Computed values

Q: What does HSE06 give for NpLi3S4 (C2/c, No. 15)?
A: The net magnetization is 0.2 μB per atom.

Q: What does r2SCAN give for IrFeO3 (P6_3/mmc, No. 194)?
A: The net magnetization is 0.0 μB per atom.

Q: What does HSE06 give for GaInTe3 (Cc, No. 9)?
A: The net magnetization is 0.0 μB per atom.

Q: What does r2SCAN+rVV10 give for SnMoN (Pnma)?
A: The net magnetization is 0.0 μB per atom.

Task: estimate the HSE03 result for TiNbTa2S8 (Pmm2, No. 25).
Answer: net magnetization 0.1 μB per atom

Q: What does HSE06 give for Al(OH)F2 (I41/amd)?
A: The net magnetization is 0.0 μB per atom.

Task: estimate the PBEsol result for Cr4WMn (Pmma, No. 51).
Answer: net magnetization 0.5 μB per atom

Q: What does r2SCAN give for VAsO5 (Cc, No. 9)?
A: The net magnetization is 0.0 μB per atom.

Task: estimate the HSE06+D3 result for LiMgBN2 (I-4m2).
Answer: net magnetization 0.0 μB per atom

Task: estimate the r2SCAN result for Y2Cr4Ga3N3 (C2/c).
Answer: net magnetization 0.0 μB per atom

Q: What does r2SCAN give for ZnCoY2 (P4/mmm, No. 123)?
A: The net magnetization is 0.0 μB per atom.

Q: What does r2SCAN+rVV10 give for VTaSbTe6 (P-3, No. 147) (remark: the magnetic order is undecided)?
A: The net magnetization is 0.0 μB per atom.